Calculated properties

Task: estimate the Slack's formula on r2SCAN+D3's elastic constants result for Cd2TeSe in R3m.
Answer: lattice thermal conductivity at room temperature from the Slack model 1.2 W/m-K